| formula | space group | functional | result |
|---|---|---|---|
| Cd2Rb3Cl4F3 | Imm2, orthorhombic | r2SCAN+rVV10 | unit cell volume (Z = 2) 585.8 Å³ |
| In2CrSbO8 | Cmmm, orthorhombic | HSE06 | unit-cell volume 277.4 Å³; number of formula units Z 2 |